Pd3Zn4 (R-3m)
functional: r2SCAN
absorption of a small sphere in water (400 to 700 nm): 27 μm²/μm³
absorption of a small sphere in water (700 to 1350 nm): 2.7 μm²/μm³

CrNi2Ir (I-4m2)
functional: r2SCAN
absorption of a small sphere in water (400 to 700 nm): 10 μm²/μm³
absorption of a small sphere in water (700 to 1350 nm): 2.8 μm²/μm³

Hf₂Mo (I4/mmm)
functional: r2SCAN
absorption of a small sphere in water (400 to 700 nm): 12 μm²/μm³
absorption of a small sphere in water (700 to 1350 nm): 6.2 μm²/μm³

SrPdPtGa₂ (P4/nmm)
functional: r2SCAN
absorption of a small sphere in water (400 to 700 nm): 29 μm²/μm³
absorption of a small sphere in water (700 to 1350 nm): 5.1 μm²/μm³

MgAg₉Ga₂ (P4/mmm)
functional: r2SCAN
absorption of a small sphere in water (400 to 700 nm): 28 μm²/μm³
absorption of a small sphere in water (700 to 1350 nm): 1.2 μm²/μm³

Ca₂Pt₄GaAl₃ (P4̄m2)
functional: r2SCAN
absorption of a small sphere in water (400 to 700 nm): 28 μm²/μm³
absorption of a small sphere in water (700 to 1350 nm): 4.1 μm²/μm³

Cu₅AgZn₆ (Cmmm)
functional: r2SCAN
absorption of a small sphere in water (400 to 700 nm): 23 μm²/μm³
absorption of a small sphere in water (700 to 1350 nm): 0.49 μm²/μm³

In₃GaBi₂ (Pmc2₁)
functional: r²SCAN+rVV10
absorption of a small sphere in water (400 to 700 nm): 8.1 μm²/μm³
absorption of a small sphere in water (700 to 1350 nm): 2.0 μm²/μm³

terbium trialuminide (TbAl₃) (R3̄m)
functional: r2SCAN
absorption of a small sphere in water (400 to 700 nm): 10 μm²/μm³
absorption of a small sphere in water (700 to 1350 nm): 4.1 μm²/μm³

Hf4In2BN (P-3m1)
functional: r2SCAN
absorption of a small sphere in water (400 to 700 nm): 15 μm²/μm³
absorption of a small sphere in water (700 to 1350 nm): 4.6 μm²/μm³

CaRh₆SiSb₃ (P6̄m2)
functional: r2SCAN
absorption of a small sphere in water (400 to 700 nm): 14 μm²/μm³
absorption of a small sphere in water (700 to 1350 nm): 4.7 μm²/μm³

La₂IrPt₃Al₄ (P4̄m2)
functional: r2SCAN
absorption of a small sphere in water (400 to 700 nm): 21 μm²/μm³
absorption of a small sphere in water (700 to 1350 nm): 5.6 μm²/μm³

Na₆AgBr₈ (Fm3̄m)
functional: r²SCAN+rVV10
absorption of a small sphere in water (400 to 700 nm): 4.5 μm²/μm³
absorption of a small sphere in water (700 to 1350 nm): 4.5 μm²/μm³

ZrAgSn (Pnma)
functional: r2SCAN
absorption of a small sphere in water (400 to 700 nm): 12 μm²/μm³
absorption of a small sphere in water (700 to 1350 nm): 5.2 μm²/μm³

TaV₅Mo₆ (Immm)
functional: r2SCAN
absorption of a small sphere in water (400 to 700 nm): 10 μm²/μm³
absorption of a small sphere in water (700 to 1350 nm): 4.1 μm²/μm³

PrCu₂Si₂ (I4/mmm)
functional: r2SCAN
absorption of a small sphere in water (400 to 700 nm): 15 μm²/μm³
absorption of a small sphere in water (700 to 1350 nm): 6.7 μm²/μm³

LaSc₂Ag (P4mm)
functional: r2SCAN
absorption of a small sphere in water (400 to 700 nm): 23 μm²/μm³
absorption of a small sphere in water (700 to 1350 nm): 4.8 μm²/μm³

Ca₂PdIn (R3m)
functional: r²SCAN+rVV10
absorption of a small sphere in water (400 to 700 nm): 30 μm²/μm³
absorption of a small sphere in water (700 to 1350 nm): 7.9 μm²/μm³

Ni₂RhZn₆ (P3̄m1)
functional: r2SCAN
absorption of a small sphere in water (400 to 700 nm): 20 μm²/μm³
absorption of a small sphere in water (700 to 1350 nm): 5.5 μm²/μm³

ZrBi3 (Cmcm)
functional: r²SCAN+rVV10
absorption of a small sphere in water (400 to 700 nm): 11 μm²/μm³
absorption of a small sphere in water (700 to 1350 nm): 3.9 μm²/μm³

HfNiPdZn (F4̄3m)
functional: r2SCAN
absorption of a small sphere in water (400 to 700 nm): 21 μm²/μm³
absorption of a small sphere in water (700 to 1350 nm): 7.2 μm²/μm³

Ag₄AuBi (Pmma)
functional: r2SCAN
absorption of a small sphere in water (400 to 700 nm): 17 μm²/μm³
absorption of a small sphere in water (700 to 1350 nm): 3.1 μm²/μm³

VW6Mo (P4/mmm)
functional: r2SCAN
absorption of a small sphere in water (400 to 700 nm): 11 μm²/μm³
absorption of a small sphere in water (700 to 1350 nm): 4.3 μm²/μm³

Ti₃PtN (Pm3̄m)
functional: r2SCAN
absorption of a small sphere in water (400 to 700 nm): 14 μm²/μm³
absorption of a small sphere in water (700 to 1350 nm): 4.7 μm²/μm³

Ce₂Sb (I4/mmm)
functional: r²SCAN+rVV10
absorption of a small sphere in water (400 to 700 nm): 16 μm²/μm³
absorption of a small sphere in water (700 to 1350 nm): 7.6 μm²/μm³

Zr₂Ti₃Ru (R3̄m)
functional: r2SCAN
absorption of a small sphere in water (400 to 700 nm): 11 μm²/μm³
absorption of a small sphere in water (700 to 1350 nm): 4.6 μm²/μm³

rock-salt gadolinium monotelluride
functional: r²SCAN+rVV10
absorption of a small sphere in water (400 to 700 nm): 29 μm²/μm³
absorption of a small sphere in water (700 to 1350 nm): 10 μm²/μm³

AlSnSe (R-3m)
functional: r²SCAN+rVV10
absorption of a small sphere in water (400 to 700 nm): 4.4 μm²/μm³
absorption of a small sphere in water (700 to 1350 nm): 3.8 μm²/μm³

TmNiB4 (Pbam)
functional: r2SCAN
absorption of a small sphere in water (400 to 700 nm): 15 μm²/μm³
absorption of a small sphere in water (700 to 1350 nm): 8.6 μm²/μm³

Ca3Au4Zn7 (C2/m)
functional: r2SCAN
absorption of a small sphere in water (400 to 700 nm): 20 μm²/μm³
absorption of a small sphere in water (700 to 1350 nm): 3.2 μm²/μm³

Eu2VO4 (C2/m)
functional: r²SCAN+U
absorption of a small sphere in water (400 to 700 nm): 2.0 μm²/μm³
absorption of a small sphere in water (700 to 1350 nm): 14 μm²/μm³

Ba₂NiIr (R3m)
functional: r²SCAN+rVV10
absorption of a small sphere in water (400 to 700 nm): 17 μm²/μm³
absorption of a small sphere in water (700 to 1350 nm): 6.1 μm²/μm³